DFT results

crystal & space group & theory & direction-averaged plasma frequency [eV] \\
\hline
KBa3Hf2Nb2O12 & P-4m2 & r2SCAN, from the Fermi surface & 2.50 \\
Y2Rh3In & P-3m1 & r2SCAN, from the Fermi surface & 2.94 \\